Simulation summary

r2SCAN with spin–orbit coupling predicts that hole transport in β-lead(IV) oxide (remark: The undoped crystal's own electrons and holes change the coefficient by 10 μV/K or more up to 10²⁰ per cm³ at 300 K, up to 10²¹ at 600 K and up to 10²¹ at 900 K, and the second set's often at heavier doping and lower temperature too. Those values, of which some even have their sign reversed, hang on the overlap, and on giving electrons and holes the same relaxation time. r2SCAN can close a real gap) has a S at carrier concentration 1e+18 cm⁻³ and T = 900 K of -19 μV K⁻¹, a S at carrier concentration 1e+19 cm⁻³ and T = 900 K of -18 μV K⁻¹, a S at carrier concentration 1e+20 cm⁻³ and T = 900 K of -3 μV K⁻¹ and a S at carrier concentration 1e+21 cm⁻³ and T = 900 K of 107 μV K⁻¹. HSE06+BSE gives InCl2Br [C2/m] a binding energy of the first direct exciton of 1.291 eV, a photon energy of the first optically allowed exciton resonance of 3.458 eV and a refractive index at λ = 589 nm from the Bethe–Salpeter equation of 2.013. r2SCAN with spin–orbit coupling gives chalcopyrite ZnSnP2 [I-42d] a number density of carriers of each sign without doping at 900 K of 2.1e+16 per cm³. r2SCAN gives Nd5Ir2 [C2/c] a stiffness coefficient c<sub>44</sub> of 29.9 GPa, a stiffness coefficient c<sub>55</sub> of 23.7 GPa, a stiffness coefficient c<sub>66</sub> of 9.5 GPa, a stiffness coefficient c<sub>15</sub> of 2.0 GPa, a stiffness coefficient c<sub>25</sub> of -3.5 GPa and a stiffness coefficient c<sub>35</sub> of -1.4 GPa. r2SCAN+rVV10 gives amorphous (In<sub>2</sub>O<sub>3</sub>)<sub>0.818</sub>(MgO)<sub>0.182</sub> (remark: a learned potential made the glass; this method failed its lab check; its conductivities tend to be low) a κ<sub>AF</sub>(100 K) of 0.438 W/(m K), a κ<sub>AF</sub>(150 K) of 0.574 W/(m K), a κ<sub>AF</sub>(200 K) of 0.668 W/(m K), a κ<sub>AF</sub>(250 K) of 0.733 W/(m K), a κ<sub>AF</sub>(400 K) of 0.830 W/(m K) and a κ<sub>AF</sub>(500 K) of 0.859 W/(m K). r2SCAN gives manganese indium gallium carbide (Mn<sub>4</sub>InGaC<sub>2</sub>) [P-6m2] a volume-normalised absorption cross-section of a small spherical particle in water over 400–700 nm of 12 μm²/μm³ and a volume-normalised absorption cross-section of a small spherical particle in water over 700–1350 nm of 3.7 μm²/μm³. PBEsol predicts that the (100) face of barium magnesium silicide (BaMg<sub>2</sub>Si<sub>2</sub>) [I4/mmm] (11.5 Å thick film) has an E<sub>surf</sub> of 0.97 J m-2. HSE06 gives Al<sub>2</sub>H<sub>4</sub>BC<sub>2</sub>P<sub>2</sub>O<sub>8</sub>(PO<sub>4</sub>) [P-1] a cell volume per atom of 12.1 Å3/atom. HSE06 with spin–orbit coupling gives CuGa<sub>3</sub>As<sub>2</sub>Se<sub>2</sub> [P-4m2] an undoped Seebeck coefficient at 600 K of -562 μV K⁻¹ and an undoped Seebeck coefficient at 900 K of -384 μV K⁻¹. PBEsol predicts that the Ni-In-Sn compound Ni<sub>4</sub>In<sub>3</sub>Sn<sub>3</sub> [P2/m] ((1,1) superlattice) has a calculated band gap of 0.00 eV. r2SCAN predicts that zirconium iron arsenide (Zr<sub>2</sub>FeAs) [P2<sub>1</sub>/m] has a net magnetization of 0.00 Bohr magnetons per atom. r2SCAN+rVV10 shifted to the HSE06 gap predicts that KNaTl2Cl8 [I-4] has a refractive index n (λ → ∞) of 1.83, a high-frequency dielectric constant of 3.37, a n at 589 nm of 1.90, a long-wavelength birefringence of 0.050, a 589 nm birefringence of 0.057 and a V<sub>d</sub> of 16.